## Li2La3Pb4 [C2/m]
DFT-r2SCAN results
mean atoms-in-molecules (AIM) basin volume for Li: 3.8 Å³
mean atoms-in-molecules (AIM) basin volume for La: 26.7 Å³
mean atoms-in-molecules (AIM) basin volume for Pb: 42.3 Å³

## Y2Pd5In [I4mm]
DFT-r2SCAN results
mean atoms-in-molecules (AIM) basin volume for Y: 14.0 Å³
mean atoms-in-molecules (AIM) basin volume for Pd: 20.1 Å³
mean atoms-in-molecules (AIM) basin volume for In: 18.9 Å³

## Pb2As3O6Br [P21/m]
DFT-r2SCAN results
mean atoms-in-molecules (AIM) basin volume for Pb: 24.0 Å³
mean atoms-in-molecules (AIM) basin volume for As: 18.3 Å³
mean atoms-in-molecules (AIM) basin volume for O: 14.6 Å³
mean atoms-in-molecules (AIM) basin volume for Br: 38.2 Å³

## Ca2CuP2 [C2/m]
DFT-r2SCAN results
mean atoms-in-molecules (AIM) basin volume for Ca: 13.8 Å³
mean atoms-in-molecules (AIM) basin volume for Cu: 16.8 Å³
mean atoms-in-molecules (AIM) basin volume for P: 28.2 Å³

## Hg2CdZnS4 [I-42m]
DFT-r2SCAN results
mean atoms-in-molecules (AIM) basin volume for Hg: 25.0 Å³
mean atoms-in-molecules (AIM) basin volume for Cd: 20.6 Å³
mean atoms-in-molecules (AIM) basin volume for Zn: 13.5 Å³
mean atoms-in-molecules (AIM) basin volume for S: 27.1 Å³

## PtSn4 [P4/nbm]
DFT-r2SCAN results
mean atoms-in-molecules (AIM) basin volume for Pt: 24.2 Å³
mean atoms-in-molecules (AIM) basin volume for Sn: 23.9 Å³

## K2CuCl3 [Pnma]
r²SCAN+rVV10 results
mean atoms-in-molecules (AIM) basin volume for K: 20.2 Å³
mean atoms-in-molecules (AIM) basin volume for Cu: 14.9 Å³
mean atoms-in-molecules (AIM) basin volume for Cl: 31.2 Å³

## Sr2Mg2P3 [C2/m]
DFT-r2SCAN results
mean atoms-in-molecules (AIM) basin volume for Sr: 19.5 Å³
mean atoms-in-molecules (AIM) basin volume for Mg: 6.6 Å³
mean atoms-in-molecules (AIM) basin volume for P: 38.7 Å³

## ScNi4Ge2 [P42/mnm]
DFT-r2SCAN results
mean atoms-in-molecules (AIM) basin volume for Sc: 11.0 Å³
mean atoms-in-molecules (AIM) basin volume for Ni: 12.3 Å³
mean atoms-in-molecules (AIM) basin volume for Ge: 16.0 Å³

## MnTh2N4 [I4/mmm]
DFT-r2SCAN results
mean atoms-in-molecules (AIM) basin volume for Mn: 6.9 Å³
mean atoms-in-molecules (AIM) basin volume for Th: 17.6 Å³
mean atoms-in-molecules (AIM) basin volume for N: 12.2 Å³

## Nb3O8 [Pmma]
DFT-r2SCAN results
mean atoms-in-molecules (AIM) basin volume for Nb: 9.1 Å³
mean atoms-in-molecules (AIM) basin volume for O: 14.9 Å³

## Ba2IrAgN [P4/mmm]
r²SCAN+rVV10 results
mean atoms-in-molecules (AIM) basin volume for Ba: 26.1 Å³
mean atoms-in-molecules (AIM) basin volume for Ir: 27.9 Å³
mean atoms-in-molecules (AIM) basin volume for Ag: 32.3 Å³
mean atoms-in-molecules (AIM) basin volume for N: 12.2 Å³

## AgBSe2 [P-1]
r²SCAN+rVV10 results
mean atoms-in-molecules (AIM) basin volume for Ag: 22.4 Å³
mean atoms-in-molecules (AIM) basin volume for B: 8.2 Å³
mean atoms-in-molecules (AIM) basin volume for Se: 30.4 Å³

## CsAlMo2O8 [P-3m1]
DFT-r2SCAN results
mean atoms-in-molecules (AIM) basin volume for Cs: 35.1 Å³
mean atoms-in-molecules (AIM) basin volume for Al: 3.2 Å³
mean atoms-in-molecules (AIM) basin volume for Mo: 11.5 Å³
mean atoms-in-molecules (AIM) basin volume for O: 17.6 Å³

## K2NaUCl6 [P21/c]
r²SCAN+U results
mean atoms-in-molecules (AIM) basin volume for K: 22.2 Å³
mean atoms-in-molecules (AIM) basin volume for Na: 9.3 Å³
mean atoms-in-molecules (AIM) basin volume for U: 21.6 Å³
mean atoms-in-molecules (AIM) basin volume for Cl: 36.7 Å³

## La5Rh2Ge5 [C2/m]
DFT-r2SCAN results
mean atoms-in-molecules (AIM) basin volume for La: 23.2 Å³
mean atoms-in-molecules (AIM) basin volume for Rh: 22.7 Å³
mean atoms-in-molecules (AIM) basin volume for Ge: 27.5 Å³

## BaZnBi3 [Pmn21]
r²SCAN+rVV10 results
mean atoms-in-molecules (AIM) basin volume for Ba: 28.9 Å³
mean atoms-in-molecules (AIM) basin volume for Zn: 19.9 Å³
mean atoms-in-molecules (AIM) basin volume for Bi: 37.4 Å³

## Co3AlO6 [C2/m]
r²SCAN+U results
mean atoms-in-molecules (AIM) basin volume for Co: 8.4 Å³
mean atoms-in-molecules (AIM) basin volume for Al: 3.1 Å³
mean atoms-in-molecules (AIM) basin volume for O: 11.5 Å³

## Ba2Mg5Ag4 [Fmmm]
DFT-r2SCAN results
mean atoms-in-molecules (AIM) basin volume for Ba: 31.2 Å³
mean atoms-in-molecules (AIM) basin volume for Mg: 12.1 Å³
mean atoms-in-molecules (AIM) basin volume for Ag: 42.5 Å³

## Ba3UTe7 [Imm2]
r²SCAN+rVV10 results
mean atoms-in-molecules (AIM) basin volume for Ba: 28.7 Å³
mean atoms-in-molecules (AIM) basin volume for U: 22.2 Å³
mean atoms-in-molecules (AIM) basin volume for Te: 43.5 Å³

## YbAg3Al2 [Cmmm]
DFT-r2SCAN results
mean atoms-in-molecules (AIM) basin volume for Yb: 17.5 Å³
mean atoms-in-molecules (AIM) basin volume for Ag: 22.7 Å³
mean atoms-in-molecules (AIM) basin volume for Al: 14.8 Å³

## Sr6FeN5 [P63/mcm]
DFT-r2SCAN results
mean atoms-in-molecules (AIM) basin volume for Sr: 19.8 Å³
mean atoms-in-molecules (AIM) basin volume for Fe: 19.1 Å³
mean atoms-in-molecules (AIM) basin volume for N: 21.8 Å³

## UPd2Al3 [P6/mmm]
DFT-r2SCAN results
mean atoms-in-molecules (AIM) basin volume for U: 22.1 Å³
mean atoms-in-molecules (AIM) basin volume for Pd: 24.5 Å³
mean atoms-in-molecules (AIM) basin volume for Al: 11.7 Å³

## Ca5(PO4)3F [P63/m]
DFT-r2SCAN results
mean atoms-in-molecules (AIM) basin volume for Ca: 11.8 Å³
mean atoms-in-molecules (AIM) basin volume for P: 2.7 Å³
mean atoms-in-molecules (AIM) basin volume for O: 14.7 Å³
mean atoms-in-molecules (AIM) basin volume for F: 17.1 Å³